DFT results

[DFT (r2SCAN)] In2SnS4 [Fd-3m]: unit cell volume (56 atoms) = 1438 Å³
[SCAN] triclinic KSbSe₂ [No. 2]: unit cell volume = 497.1 Å³, number of formula units Z = 4, volume per atom = 31.07 Å³
[MACE-MPA-0 (machine-learned potential)] monoclinic Pb₃SeTe₂ [No. 15]: cell volume (Z = 4) = 808.6 Å³, volume per atom = 33.69 Å³
[r2SCANh] tetragonal CuAlSi₂N₄ [No. 82]: volume of the unit cell = 156.0 Å³, number of atoms in the cell = 16, volume per atom = 9.750 Å³
[hybrid DFT (HSE06)] hexagonal ScCu₅ [No. 191]: conventional cell volume = 85.45 Å³, number of formula units Z = 1
[optB86b-vdW] tetragonal EuIrGe₃ [No. 107]: unit cell volume = 196.8 Å³, number of formula units Z = 2, volume per atom = 19.68 Å³
[PBE+D3(BJ)] Ta2NiS5 [Cmcm]: unit cell volume (32 atoms) = 605.2 Å³
[DFT (r2SCAN)] rhombohedral Ir₄BiSb₃Se₄ [No. 146]: volume of the unit cell (hexagonal axes) = 736.3 Å³, number of atoms in the cell = 36, volume per atom = 20.45 Å³
[DFT (PBEsol)] tetragonal LuTiSn [No. 129]: volume of the conventional unit cell = 133.4 Å³, number of atoms in the cell = 6
[DFT (r2SCAN)] hexagonal Lu₂CoAl₃ [No. 194]: conventional cell volume = 212.6 Å³, number of formula units Z = 2
[DFT (PBEsol)] rhombohedral LiMn₃Fe₂O₈ [No. 160]: volume of the unit cell (hexagonal axes) = 396.3 Å³, number of formula units Z = 3
[DFT (r2SCAN)] monoclinic Ga₃AlO₆ [No. 8]: unit-cell volume = 204.0 Å³, number of formula units Z = 2
[DFT (r2SCAN)] tetragonal Ca₃La₂Ta₂N₆ [No. 139]: unit cell volume = 497.4 Å³, number of formula units Z = 2
[hybrid DFT (HSE06)] CdHg2S3 [I-4m2]: conventional cell volume (Z = 2) = 309.7 Å³, volume per atom = 25.81 Å³
[hybrid DFT (HSE06)] tetragonal La₂O₂ClBr [No. 99]: volume of the conventional unit cell = 124.3 Å³, number of formula units Z = 1, volume per atom = 20.72 Å³
[BLYP] rhombohedral LaZnAsN [No. 160]: unit cell volume (hexagonal axes, Z = 3) = 269.2 Å³
[hybrid DFT (HSE06)] hexagonal KYZnO₃ [No. 186]: volume of the conventional unit cell (Z = 2) = 176.0 Å³
[MACE-MPA-0 (machine-learned potential)] Sn5Si2C [Cmm2] (remark: doubtful: it relaxed to a cell whose proportions differ from the given one's by over 8%): cell volume (16 atoms) = 408.8 Å³
[DFT (PBEsol)] cubic Pb₂TiReO₆ [No. 225]: cell volume V = 492.0 Å³, number of atoms in the cell = 40
[r2SCAN+rVV10] tetragonal LiBa₂AgTe₄ [No. 115]: unit cell volume = 251.3 Å³, number of formula units Z = 1
[DFT (PBEsol)] trigonal In₃Al₃P₂Sb₄ [No. 156]: unit-cell volume = 345.1 Å³, number of atoms in the cell = 12, volume per atom = 28.76 Å³
[PET-MAD-S 1.6 (machine-learned potential)] orthorhombic CaYAg₂Ga₄ [No. 38]: unit-cell volume (16 atoms) = 312.7 Å³
[DFT (PBEsol)] tetragonal EuVSe₄ [No. 141]: unit-cell volume = 672.7 Å³, number of atoms in the cell = 24
[DFT (r2SCAN)] SrCaPt [Pnma]: unit cell volume = 340.3 Å³, number of atoms in the cell = 12
[DFT (r2SCAN)] trigonal Ba₃La₆Co₂Cu [No. 162]: cell volume V = 458.5 Å³, number of atoms in the cell = 12, volume per atom = 38.21 Å³
[PET-MAD-S 1.6 (machine-learned potential)] orthorhombic PtSi₂ [No. 58]: unit-cell volume = 95.86 Å³, number of formula units Z = 2
[DFT (PBEsol)] orthorhombic Ba₂Au₂AsP [No. 38] (remark: doubtful: it relaxed to a cell whose proportions differ from the given one's by over 8%): volume of the unit cell = 308.4 Å³, number of formula units Z = 2
[BLYP] hexagonal SiO₂ [No. 182]: cell volume (12 atoms) = 193.7 Å³, volume per atom = 16.14 Å³
[r2SCAN+rVV10] tetragonal V₂S [No. 129]: conventional cell volume = 85.50 Å³, number of atoms in the cell = 6
[r2SCAN+D3(BJ)] monoclinic C₄H₈N₂Te₄ [No. 12]: unit-cell volume (Z = 2) = 571.7 Å³
[vdW-DF-cx] BiMnO3 [C2/c]: cell volume V (Z = 8) = 478.8 Å³
[hybrid DFT (HSE06)] monoclinic LuBiMn₂Si₂O₁₀ [No. 5]: cell volume V = 369.6 Å³, number of formula units Z = 2